{"compound": "InSnP", "space_group": "F-43m", "method": "DFT (r2SCAN)", "volume of the unit cell (Z = 4) [Å³]": 327.6}